Calculated properties

[r²SCAN] Fe3Co4Ge (R-3m): largest atomic moment = 3.16 μB, magnetisation = 2.00 T, size of the spin polarisation at Fermi level = 41 %, lead of parallel spins over the best other order = 76 meV per magnetic atom
[r²SCAN] hexagonal Lu2 N1 (P-6m2) (remark: the magnetic order is undecided): largest atomic moment = 0.29 μB, magnetisation = 0.09 T, size of the spin polarisation at Fermi level = 12 %, lead of parallel spins over the best other order = 0.0 meV per magnetic atom
[r²SCAN] tetragonal B2 Rh5 Sc2 V1 (P4/mbm): largest atomic moment = 1.28 μB, magnetisation = 0.00 T, size of the spin polarisation at Fermi level = 0.00 %, lead of parallel spins over the best other order = -13 meV per magnetic atom
[r²SCAN] monoclinic Mo1 N5 Ta2 (C2): largest atomic moment = 0.36 μB, magnetisation = 0.00 T, lead of parallel spins over the best other order = -6 meV per magnetic atom